1. Al$_{4}$AsBi$_{3}$ in Pmm2: DFT (PBEsol) cell volume V 235.4 Å³, number of formula units Z 1
2. yttrium rhodium germanide YRh$_{4}$Ge$_{6}$ in I$\bar{4}$2m: DFT (LDA) unit cell volume (22 atoms) 370.3 Å³
3. Mg-Zr-Rh compound MgZr$_{2}$Rh in P4mm: PET-MAD-S 1.6 (machine-learned potential) volume of the unit cell 78.81 Å³, number of formula units Z 1
4. tungsten oxide WO$_{3}$ in P4/nmm: DFT (r2SCAN) unit cell volume (Z = 2) 111.5 Å³
5. tin zirconium selenide SnZrSe$_{4}$ in I$\bar{4}$: DFT (r2SCAN) volume of the unit cell (Z = 2) 395.1 Å³, volume per atom 32.92 Å³
6. Na$_{2}$MgSiSe$_{4}$ in I$\bar{4}$2m: DFT (r2SCAN) cell volume (Z = 2) 374.1 Å³, volume per atom 23.38 Å³
7. CuCd15Ge15BiAs32 in P-4: DFT (r2SCAN) unit-cell volume 1620 Å³, number of formula units Z 1
8. MoSi2-type Au$_{2}$Al in I4/mmm: PBE+D3(BJ)-ATM conventional cell volume (Z = 2) 97.98 Å³, volume per atom 16.33 Å³
9. Ag-Au compound AgAu$_{2}$ in I4/mcm: DFT (PBE) volume of the unit cell 228.4 Å³, number of formula units Z 4, volume per atom 19.03 Å³
10. Cs3Ho2TmTe6 in C2/m: r²SCAN+rVV10 unit-cell volume (Z = 2) 915.6 Å³
11. barium iridium palladium oxide BaIrPdO$_{6}$ in P312: DFT (r2SCAN) unit-cell volume 136.5 Å³, number of formula units Z 1, volume per atom 15.16 Å³
12. Al$_{3}$BN$_{4}$ in P3m1: LAK volume of the unit cell 75.48 Å³, number of formula units Z 1, volume per atom 9.435 Å³
13. cobalt nickel silicide CoNiSi$_{4}$ in P4/nmm: DFT (PBE) unit cell volume (12 atoms) 156.2 Å³, volume per atom 13.01 Å³
14. CdZn2O3 in Imm2: DFT (r2SCAN) conventional cell volume 157.6 Å³, number of formula units Z 2
15. Er6I10Ir in P-1, #2: r²SCAN+rVV10 unit-cell volume 613.0 Å³, number of atoms in the cell 17
16. BeCu$_{2}$GeTe$_{2}$Se$_{2}$ in C2: PET-OMat-S (machine-learned potential) unit-cell volume 375.0 Å³, number of formula units Z 2
17. manganese hafnium oxide MnHf$_{15}$O$_{32}$ in P1: DFT (r2SCAN) unit-cell volume 532.3 Å³, number of atoms in the cell 48, volume per atom 11.09 Å³
18. SiGeC2 in P4/mmm: GFN1-xTB (tight binding) volume of the unit cell 39.44 Å³, number of formula units Z 1, volume per atom 9.860 Å³
19. barium copper antimonide BaCuSb in Cmcm: DFT (PBEsol) conventional cell volume (Z = 4) 336.1 Å³
20. magnesium silver germanide MgAg$_{6}$Ge in P4/mmm: DFT (r2SCAN) unit-cell volume (Z = 1) 139.3 Å³, volume per atom 17.41 Å³
21. scandium telluride ScTe in P$\bar{6}$m2: r²SCAN+rVV10 cell volume V (Z = 1) 50.58 Å³, volume per atom 25.29 Å³
22. Rb3Ag2AuP2 in C2/m: DFT (r2SCAN) unit-cell volume 460.5 Å³, number of atoms in the cell 16, volume per atom 28.78 Å³
23. YTaIr2Sb2 in Pmn21: DFT (r2SCAN) unit cell volume (12 atoms) 258.2 Å³
24. Y-Ga compound YGa$_{3}$ in Pm$\bar{3}$m: hybrid DFT (HSE06) volume of the unit cell (4 atoms) 77.42 Å³